Crystal & Symmetry & Case & Functional & Phonon thermal conductivity in the a direction inside one 100 nm grain [W/(m·K)] & Lattice thermal conductivity along the b axis within a single 100 nm grain [W/(m·K)] & Intragranular κ_lat along the c axis (grain size 100 nm) [W/(m·K)] \\
\hline
CdZnTe2 & R3m & at 300 K & r2SCAN+rVV10 & 3.2 & 3.2 & 2.5 \\
orthorhombic perovskite sodium tantalate & Pnma & at 600 K & r²SCAN & 2.6 & 2.5 & 2.7 \\